First-principles data

Al3InP2Sb2 (Cm, monoclinic) / SCAN+rVV10 / volume of the conventional unit cell (16 atoms) 410.2 Å³
CdNaRbSe2 (I-4m2, tetragonal) / r2SCAN+rVV10 / volume of the conventional unit cell 285.3 Å³ / number of atoms in the cell 10
SnH4 (tin tetrahydride) (C2/c, monoclinic) / rev-vdW-DF2 / volume of the conventional unit cell (Z = 4) 307.5 Å³
MoPtS4 (P-3m1, trigonal) / rev-vdW-DF2 / volume of the conventional unit cell 109.8 Å³ / number of formula units Z 1 / volume per atom 18.30 Å³
TaNbP2 (Imm2) / MACE-MPA-0 (machine-learned potential) / volume of the conventional unit cell 124.0 Å³ / number of formula units Z 2 / volume per atom 15.50 Å³
C2H8N10O4 (P21/c, monoclinic) / r2SCAN+rVV10 / volume of the conventional unit cell (Z = 2) 393.6 Å³
C12H12N2Te2 (P-1, triclinic) / r2SCAN+D3(BJ) / volume of the conventional unit cell (Z = 1) 315.5 Å³
LiSi2Y2 (P4/mbm, tetragonal) / r2SCAN+rVV10 / volume of the conventional unit cell 213.7 Å³ / number of formula units Z 2 / volume per atom 21.37 Å³
BiNaO6Te (P312, trigonal) / r²SCAN / volume of the conventional unit cell (9 atoms) 127.3 Å³
rock-salt hafnium monocarbide (Fm-3m, cubic) / PBEsol / volume of the conventional unit cell (8 atoms) 98.51 Å³
Ca4CuO5 (I4/m, tetragonal) / r²SCAN / volume of the conventional unit cell (Z = 2) 259.8 Å³
KTaO3 (Pm-3m) / LDA / volume of the conventional unit cell 61.49 Å³ / number of atoms in the cell 5
FLa3N4Ti (I4/mcm, tetragonal) / r²SCAN / volume of the conventional unit cell (Z = 4) 549.0 Å³
AlAs3BGa (Cm, monoclinic) / LDA / volume of the conventional unit cell 471.7 Å³ / number of atoms in the cell 24
Al3InSb4 (P3m1, trigonal) / PBEsol / volume of the conventional unit cell 244.6 Å³ / number of formula units Z 1
Cd4S3SeTe2Zn2 (C2, monoclinic) / HSE06 / volume of the conventional unit cell 650.5 Å³ / number of atoms in the cell 24 / volume per atom 27.10 Å³
ZnCd4S4Se (P1) / PET-OMat-S (machine-learned potential) / volume of the conventional unit cell (10 atoms) 255.3 Å³
MgZn3O4 (R3m) / PBE / volume of the conventional unit cell (hexagonal axes) 296.1 Å³ / number of formula units Z 3
simple cubic elemental antimony / optB88-vdW / volume of the conventional unit cell (1 atom) 30.41 Å³ / volume per atom 30.41 Å³
CaIn6MgSc4 (C2/m, monoclinic) / PBEsol / volume of the conventional unit cell 542.2 Å³ / number of atoms in the cell 24
fergusonite LaNbO4 (C2/c) / PBEsol / volume of the conventional unit cell (24 atoms) 325.8 Å³
LiNbO2 (P63/mmc) / r²SCAN / volume of the conventional unit cell (Z = 2) 76.01 Å³ / volume per atom 9.502 Å³
Co (Im-3m) / r²SCAN / volume of the conventional unit cell 21.90 Å³ / number of atoms in the cell 2
Hf4SSe6Te (Pm) / PBE+D3(BJ) / volume of the conventional unit cell 294.2 Å³ / number of formula units Z 1 / volume per atom 24.52 Å³